Calculated properties

Within HSE, LiPb5Cd2Te8 in P1 (far pair) (remark: doubtful: it includes the strain energy of another functional's geometry) is found to have a pair binding energy (negative = bound) of 0.144 eV.
Pt7ZnSc4 in C2 (long dopant–dopant distance) was studied in GGA-PBEsol (remark: doubtful), where its pair binding energy (negative = bound) equals 0.266 eV.